SrSbH in P21/m | r2SCAN+rVV10 | E_form -0.7 eV/atom
CdZnO₂ in No. 115 | PBEsol | GH 24.73 GPa | isotropic Young's modulus in the Voigt–Reuss–Hill (VRH) scheme 69.54 GPa | C11 170.3 GPa | C12 78.68 GPa | C13 116.4 GPa | C33 148.7 GPa
Sr₂BeO₃ in No. 12 | r2SCAN | theoretical smallest direct gap 4.54 eV
Mg₆BiSb₃ in No. 8 | PET-OMAD-S (machine-learned potential) | polycrystalline transverse sound velocity 1.984 km/s | Debye temperature from elastic constants 222.8 K